Calculated properties

According to HSE06 hybrid DFT, interstitial scandium in YScO3 (Ibca) has a transition level above valence band (+3/+2) of 4.17 eV, a transition level below conduction band (+3/+2) of 1.46 eV, a transition level above valence band (+2/+1) of 4.62 eV, a transition level below conduction band (+2/+1) of 1.01 eV, a transition level above valence band (+1/0) of 4.84 eV and a transition level below conduction band (+1/0) of 0.79 eV. At the r2SCAN meta-GGA level, MoIr2Ge3 (Pmc2_1) shows a reflectance (450 nm) of 42 %, a reflectance (550 nm) of 44 %, a reflectance (633 nm) of 46 % and a reflectance (650 nm) of 47 %.